r²SCAN+U+rVV10 gives MnBr2 [Pn-3m] a unit cell volume (Z = 2) of 190.7 Å³ and a volume per atom of 31.79 Å³. LDA gives RbScGeBr6 [P312] a unit cell volume (9 atoms) of 295.3 Å³ and a volume per atom of 32.82 Å³. r²SCAN+rVV10 predicts that La4ReBr5 [C2/m] has a unit cell volume of 684.4 Å³ and a number of atoms in the cell of 20. r²SCAN predicts that Y6SbO12 [R-3] has a unit cell volume (hexagonal axes) of 773.5 Å³ and a number of formula units Z of 3.